Computed values

Within r2SCAN+rVV10, tetragonal ZnCuBaGe₂ (space group I4̄m2) is found to have a formation energy per atom of -0.41 eV/atom.

A neutral Sb-site vacancy (4-fold site) in tetragonal PdCeSb₂ (space group P4/nmm) (32-atom supercell, elemental reference states) was studied in DFT (PBEsol), where its formation energy E_f equals 2.31 eV.

Within PET-MAD-S 1.6 (machine-learned potential), BaCu3Si (space group R3m) (remark: doubtful: the cell isn't fully relaxed) is found to have a minimum optical phonon frequency ω_min at the Γ point (imaginary modes negative) of 24.74 cm^-1.

monoclinic PdAs₂ (space group C2/c) was studied in DFT (r2SCAN), where its energy above the convex hull equals 14 meV/atom, its cohesive energy of the solid equals 3.61 eV/atom and its density equals 7.12 g/cm^3. When PdAs2 (pyrite, Pa-3) is measured, the density is 7.93 g/cm³ (single crystal, calculated from the measured unit cell).